Benchmark for cubic CdF2

Electron mass
- calculated, LDA (VWN): 0.365 m_e
- calculated, vdW-DF-C09: 0.361 m_e
- calculated, MS2: 0.382 m_e
- calculated, PBE: 0.38 m_e
- calculated, WC: 0.371 m_e
- calculated, rev-vdW-DF2: 0.373 m_e
- calculated, optB88-vdW: 0.379 m_e
- calculated, PBEsol+SOC: 0.361 m_e
- calculated, revPBE: 0.388 m_e
- calculated, r2SCAN: 0.401 m_e
- calculated, PBEsol: 0.369 m_e
- calculated, LDA: 0.367 m_e
- calculated, rSCAN: 0.395 m_e
- calculated, BLYP+D3: 0.377 m_e
- experiment: 0.4 m_e

TO phonon
- calculated, B3LYP: 197 cm⁻¹
- calculated, vdW-DF2: 197 cm⁻¹
- calculated, vdW-DF3-opt2: 216 cm⁻¹
- calculated, revPBE+D3: 199 cm⁻¹
- calculated, r²SCAN-L: 216 cm⁻¹
- calculated, LDA: 237 cm⁻¹
- calculated, PBE0: 205 cm⁻¹
- calculated, PBE: 193 cm⁻¹
- calculated, rVV10: 215 cm⁻¹
- calculated, r2SCAN: 224 cm⁻¹
- calculated, PBEsol: 215 cm⁻¹
- calculated, rev-vdW-DF2: 212 cm⁻¹
- calculated, OFR2: 222 cm⁻¹
- calculated, HSE06: 203 cm⁻¹
- experiment: 202 cm⁻¹ (fluorite, single crystal, 295 K)
- experiment: 206 cm⁻¹ (fluorite, 298 K)
- experiment: 200 cm⁻¹ (fluorite, far-IR reflectance)

Heat capacity at 300 K
- calculated, PBEsol: 69.36 J/(K mol CdF2)
- calculated, LDA: 68.04 J/(K mol CdF2)
- calculated, PET-OMAD-S (machine-learned potential): 69.72 J/(K mol CdF2)
- calculated, r2SCAN: 68.55 J/(K mol CdF2)
- experiment: 66.9 J/(mol K) (heat capacity, 298.15 K)
- experiment: 66 J/(mol K) (heat capacity, 298 K)
- experiment: 66.99 J/(mol K) (heat capacity, fluorite, 295 K)